r²SCAN with spin–orbit coupling gives p-type carriers in alpha-ZnCl2 a Seebeck coefficient at 900 K (doping 1e+18 per cm³) of 828 μV/K, a Seebeck coefficient at 900 K (doping 1e+19 per cm³) of 630 μV/K, a Seebeck coefficient at 900 K (doping 1e+20 per cm³) of 432 μV/K and a Seebeck coefficient at 900 K (doping 1e+21 per cm³) of 239 μV/K. r²SCAN with spin–orbit coupling predicts that holes in Ba5Nb4O15 [P-3m1] (remark: The holes are so heavy that they may hop rather than move in bands, which the calculation assumes) has a Seebeck coefficient at 900 K (doping 1e+18 per cm³) of 842 μV/K, a Seebeck coefficient at 900 K (doping 1e+19 per cm³) of 644 μV/K, a Seebeck coefficient at 900 K (doping 1e+20 per cm³) of 445 μV/K and a Seebeck coefficient at 900 K (doping 1e+21 per cm³) of 245 μV/K.